DFT (r2SCAN) run on Ga₄LaNi₂Ru [R-3m] finished: mean Bader basin volume (La) = 24.0 Å³, mean Bader basin volume (Ni) = 14.8 Å³, mean Bader basin volume (Ru) = 16.2 Å³, mean Bader basin volume (Ga) = 15.7 Å³
DFT (r2SCAN) run on MnRu₄Ti₅ [P4/mmm] finished: interband ε2 (3 eV) = 28, interband ε2 (5 eV) = 13
r2SCAN+rVV10 run on Ag₂SiTe₄Zn [I-42m], temp. 300 K finished: lattice thermal conductivity = 1.2 W/(m K), isotopically pure lattice thermal conductivity = 1.2 W/(m K), lattice thermal conductivity in 100 nm grains = 0.92 W/(m K), lattice thermal diffusivity = 0.90 mm²/s, isochoric heat capacity = 1.35 MJ/(m³ K), heat capacity weighted anharmonic linewidth percent of frequency = 4.1
DFT (r2SCAN) run on CoIr [P4/mmm] finished: volume = 12.6 Å³ per atom
r2SCAN+rVV10 run on Ta₂C(01−12) (anti-CdI2 type)–Pt(111) interface (remark: this method failed its lab check) finished: work of separation = 5.08 J/m², work of adhesion (at most twice the metal's surface energy) = 4.20 J/m², contact angle = 0 degrees
DFT (r2SCAN) run on AsC₂GeV₄ [P-6m2], (0001) face, As-terminated, with V beneath finished: work function = 5.42 eV
PBEsol+DMFT at 600 K with a fixed double counting, paramagnetic run on Ni₂Pt₃ [I4/mmm] finished: paramagnet's gap by DMFT = 0.0 eV, mass enhancement by DMFT = 1.48, electronic heat capacity coefficient γ by DMFT, per formula unit = 33.4 mJ/(mol K²), largest instantaneous local moment along one axis by DMFT = 1.07 μB, paramagnet's largest lasting local moment along one axis by DMFT = 0.35 μB
r2SCAN+rVV10 run on C₅H₆ClN₃O [P2₁/c] finished: nearest neighbours (H–N) = 1.01 Å, nearest neighbours (C–H) = 1.08 Å, nearest neighbours (C–N) = 1.32 Å, nearest neighbours (C–O) = 1.34 Å, nearest neighbours (C–Cl) = 1.75 Å